zinc-blende BeO
functional: PET-OMAD-S (machine-learned potential)
unit cell volume (8 atoms): 54.98 Å³

EuNi2SiP (I4mm)
functional: r2SCAN meta-GGA
unit cell volume: 149.8 Å³
number of atoms in the cell: 10

Ag4Cl3Br (Pm-3m)
functional: r2SCAN+D3(BJ)-ATM
unit cell volume: 173.7 Å³
number of formula units Z: 1

La2PtGa3 (Pmm2)
functional: r2SCAN meta-GGA
unit cell volume: 141.1 Å³
number of formula units Z: 1

Na₄Ag₂MnCl₈ (C2/m)
functional: r2SCAN+rVV10
unit cell volume (Z = 2): 671.7 Å³

AgAl₅ (P1̄)
functional: DFT (PBEsol)
unit cell volume (Z = 1): 97.53 Å³

Hf₃WPd₄Si₄ (Pm)
functional: HSE12
unit cell volume: 185.6 Å³
number of formula units Z: 1

InGaSSe (Cm)
functional: PET-OMAD-S+D3(BJ) (machine-learned potential)
unit cell volume: 759.4 Å³
number of formula units Z: 8